Q: What does r2SCAN give for Ti₃Ir₂Ga₃ intermetallic (space group P6̄2m)?
A: The R at λ = 450 nm is 51 %, the R at λ = 550 nm is 54 %, the R at λ = 633 nm is 64 % and the R at λ = 650 nm is 64 %.

Task: estimate the r2SCAN result for Y₃MgRh₂ intermetallic (space group P4/mmm).
Answer: R at λ = 450 nm 41 %, R at λ = 550 nm 41 %, R at λ = 633 nm 47 % and R at λ = 650 nm 50 %

Q: What does r2SCAN give for NbW₄Mo intermetallic (space group C2/m)?
A: The R at λ = 450 nm is 53 %, the R at λ = 550 nm is 56 %, the R at λ = 633 nm is 58 % and the R at λ = 650 nm is 59 %.

Task: estimate the r2SCAN result for Sc₂Co₃Zn intermetallic (space group R3̄m).
Answer: R at λ = 450 nm 54 %, R at λ = 550 nm 54 %, R at λ = 633 nm 56 % and R at λ = 650 nm 56 %

Q: What does r2SCAN give for Ti₃Co₂Ni intermetallic (space group P4/mmm)?
A: The R at λ = 450 nm is 52 %, the R at λ = 550 nm is 45 %, the R at λ = 633 nm is 42 % and the R at λ = 650 nm is 42 %.

Task: estimate the r2SCAN result for the calcium ruthenium rhodium silicide Ca₂Ru₃RhSi₄ (space group P4̄m2).
Answer: R at λ = 450 nm 43 %, R at λ = 550 nm 48 %, R at λ = 633 nm 47 % and R at λ = 650 nm 48 %

Q: What does r2SCAN give for BaHfZn₄ intermetallic (space group P6/mmm)?
A: The R at λ = 450 nm is 49 %, the R at λ = 550 nm is 50 %, the R at λ = 633 nm is 48 % and the R at λ = 650 nm is 48 %.

Q: What does r²SCAN+rVV10 give for TlMn3S6 (space group P-3m1)?
A: The R at λ = 450 nm is 40 %, the R at λ = 550 nm is 40 %, the R at λ = 633 nm is 42 % and the R at λ = 650 nm is 42 %.

Task: estimate the r2SCAN result for MoPd intermetallic (space group Pmma).
Answer: R at λ = 450 nm 59 %, R at λ = 550 nm 61 %, R at λ = 633 nm 61 % and R at λ = 650 nm 62 %

Q: What does r2SCAN give for the calcium nickel silicide Ca₃Ni₂Si₃ (space group Cmcm)?
A: The R at λ = 450 nm is 44 %, the R at λ = 550 nm is 47 %, the R at λ = 633 nm is 45 % and the R at λ = 650 nm is 47 %.

Task: estimate the r2SCAN result for Sr2CaCu4O8 (space group Cmmm).
Answer: R at λ = 450 nm 31 %, R at λ = 550 nm 26 %, R at λ = 633 nm 35 % and R at λ = 650 nm 37 %

Task: estimate the r2SCAN result for Zr₂Rh₃Au intermetallic (space group P3̄m1).
Answer: R at λ = 450 nm 48 %, R at λ = 550 nm 55 %, R at λ = 633 nm 54 % and R at λ = 650 nm 54 %

Task: estimate the r2SCAN result for Zr₃NiRu₂Ga₃ intermetallic (space group P6̄2m).
Answer: R at λ = 450 nm 53 %, R at λ = 550 nm 50 %, R at λ = 633 nm 54 % and R at λ = 650 nm 55 %

Task: estimate the r2SCAN result for neptunium (space group Pnma).
Answer: R at λ = 450 nm 62 %, R at λ = 550 nm 64 %, R at λ = 633 nm 65 % and R at λ = 650 nm 65 %

Q: What does r2SCAN give for Mg₈Ag₆In intermetallic (space group R3̄)?
A: The R at λ = 450 nm is 64 %, the R at λ = 550 nm is 63 %, the R at λ = 633 nm is 69 % and the R at λ = 650 nm is 71 %.

Q: What does r2SCAN give for the calcium cobalt ruthenium arsenide CaCoRuAs₂ (space group I4̄m2)?
A: The R at λ = 450 nm is 37 %, the R at λ = 550 nm is 49 %, the R at λ = 633 nm is 54 % and the R at λ = 650 nm is 54 %.